Task: estimate the DFT-PBEsol result for RbIn2ClBr2 [I4/mmm].
Answer: volume 34 Å³/atom

Q: What does PET-OMat-S (machine-learned potential) give for Zr6CN4O [C2, No. 5] (+3% biaxial strain in the (001) plane)?
A: The volume is 13 Å³/atom.

Q: What does DFT (r2SCAN) give for the Nb4Fe2N(100) surface [Fd-3m, No. 227] (terminated by a half layer of Nb, with Nb beneath)?
A: The moment within spheres of topmost atoms (Fe) is 2.69 μB.

Q: What does DFT (r2SCAN) give for AgHg2AlS4 [I-42m]?
A: The highest polar longitudinal frequency is 446 cm-1.